DFT results

When triclinic MnSnO(PO₄) [P-1] is calculated with r²SCAN+U, the magnetic ordering temperature in the mean-field approximation is 19 K, the paramagnetic Curie temperature θp is -18 K, the energy span of the magnon dispersion is 2.5 meV and the speed of the fastest magnons is 1.2 km/s.